formula, space group, case, method, result
Au2CeRb2Se4, C2/m, -, r2SCAN+rVV10, valence-band separation Ev1 − Ev2 0.51 eV
cubic BN(110)/cubic AlSb(110) junction, -, -, r2SCAN+rVV10, separation work 0.42 J m-2; smallest cross-interface atomic separation 2.08 Å; interface dipole potential step ΔV 0.31 eV
MoNb14Ta, P4/mmm, "neutral Nb vacancy (VNb) (site 3 of 5), 32-atom supercell", GGA-PBEsol, DOS near EF (about ±0.4 eV) 1.226 states/eV per atom
TaHfB2, Amm2, -, r²SCAN, heat of formation -0.83 eV per atom
Al2Ga2AsSb3, P3m1, (11-20) in-plane biaxial strain of +2%, r²SCAN, wavenumber of the lowest-lying optical phonon at the Brillouin zone centre (negative if imaginary) 42.31 cm⁻¹
Cu5Co, P4/mmm, -, r2SCAN+rVV10, net magnetization 0.29 μB/atom
Bi2Hg3P4, P-1, -, r2SCAN+rVV10, net magnetization 0.00 μB/atom
Pa6NCl15, Im-3m, -, r2SCAN+rVV10, first-neighbor distance r(Pa–N) 2.45 Å; first-neighbor distance r(Pa–Cl) 2.71 Å